Computed values

DFT (PBEsol) predicts that Zr5Se4 (I4/m) has a unit-cell volume (Z = 2) of 386.3 Å³ and a volume per atom of 21.46 Å³. DFT (r2SCAN) predicts that Sc7O3N4 (R3) has a unit-cell volume (hexagonal axes, 42 atoms) of 469.6 Å³. DFT (r2SCAN) predicts that MnIr2Ga4 (I41/a) has a unit-cell volume (Z = 4) of 463.1 Å³. MACE-MPA-0 (machine-learned potential) gives Hg3STe2 (P1) a unit-cell volume of 380.4 Å³, a number of formula units Z of 2 and a volume per atom of 31.70 Å³.